Calculations on tetragonal Hg4CdF12 (I4/mmm) with DFT-r2SCAN yield a N_5d(EF) of Hg in states/(eV·Hg atom) of 0.46, a N_4d(EF) of Cd in states/(eV·Cd atom) of 0.003 and a N_2p(EF) of F in states/(eV·F atom) of 0.28.

Calculations on Ag2TeF6 (P-31m) with rSCAN yield a calculated electronic band gap of 2.0 eV.

With DFT-PBEsol, we obtain for orthorhombic Cu2GeS2Te (Imm2) a mean atomic volume of 20 Å³/atom.

With HSE06, with r2SCAN's spin-orbit correction and a shift set by hand, we obtain for triclinic TeSO5 (P-1) (wavelength: 248, thickness: 2000, diameter: 80, bias: 5, gap: HSE06, bands: semilocal, shift: 0.38) (remark: with an input set by hand) a calculated photodiode band gap of 4.95 eV.